Compound	Space group	Functional	Energy above hull [meV/atom]	Cohesive energy [eV/atom]	Density [g/cm³]
RbCd$_{3}$V$_{3}$O$_{11}$	No. 14	r²SCAN	0.0	4.93	4.87